Computed values

1. Cu3NiV4O14 in P1: HSEsol unit cell volume (Z = 1) 286.1 Å³
2. BaPt2Cu3 in P6/mmm: r2SCAN conventional cell volume 107.2 Å³, number of atoms in the cell 6
3. Bi2In2Se3Te3 in Cm: PET-OMat-S+D3(BJ) (machine-learned potential) unit cell volume 595.0 Å³, number of formula units Z 2
4. IrPdSi2 in Pmc21: r2SCAN unit-cell volume 116.1 Å³, number of formula units Z 2
5. InB2Al2P5 in C2221: r2SCAN conventional cell volume 702.2 Å³, number of formula units Z 4
6. CaC12 in P6/mmm: r²SCAN+D3(BJ) unit-cell volume (13 atoms) 122.2 Å³
7. Cr23C6 in Fm-3m: r2SCAN cell volume 1231 Å³, number of atoms in the cell 116, volume per atom 10.61 Å³
8. ZrTiGe in P-62m: vdW-DF2 unit cell volume 179.4 Å³, number of formula units Z 3
9. Hf4IrRh3As4 in P-43m: LAK conventional cell volume 227.9 Å³, number of formula units Z 1, volume per atom 18.99 Å³
10. Ca3PbCdS5 in Cm: r2SCAN unit cell volume 467.2 Å³, number of formula units Z 2
11. ordered ZnTe0.2S0.8 in I-4m2: r2SCAN volume of the conventional unit cell 424.2 Å³, number of atoms in the cell 20
12. NaBaZrBiO6 in P4/nmm: MACE-MPA-0 (machine-learned potential) unit cell volume 303.0 Å³, number of atoms in the cell 20
13. Ra2HfWO6 in I4/mmm: HSE06 volume of the conventional unit cell (20 atoms) 288.2 Å³, volume per atom 14.41 Å³
14. LaSmO3 in P-3m1: r²SCANh unit cell volume (10 atoms) 154.9 Å³
15. LaCoC2H in Amm2: r2SCAN volume of the conventional unit cell (10 atoms) 111.2 Å³
16. CsCl-type YAu: r²SCAN0 unit cell volume 45.90 Å³, number of formula units Z 1
17. TlAlS2 in C2/c: r²SCAN+rVV10 unit cell volume (64 atoms) 1569 Å³
18. HfZr3CN2 in Imm2: r2SCAN unit cell volume 196.4 Å³, number of formula units Z 2
19. ScHf4In5 in P4/mmm: r2SCAN unit-cell volume (Z = 1) 214.9 Å³
20. Ga5As3Te3 in Cm: HSE06 unit cell volume (22 atoms) 583.9 Å³, volume per atom 26.54 Å³
21. Na2CaCoF7 in Ima2: PBE+U volume of the conventional unit cell 662.2 Å³, number of formula units Z 4, volume per atom 15.05 Å³
22. Cs4Si3Te3 in Fmm2: r2SCAN unit cell volume 1734 Å³, number of atoms in the cell 40
23. NbCrC2 in P4/mmm: HSE06 unit cell volume 41.19 Å³, number of formula units Z 1
24. KInAl2Cl8 in R-3: r²SCAN+rVV10 volume of the conventional unit cell (hexagonal axes, 36 atoms) 1011 Å³